Simulation summary

formula & functional & unit cell volume (Z = 1) [Å³] \\
\hline
anti-CdI2-type Ta$_2$C & DFT (PBEsol) & 40.95 \\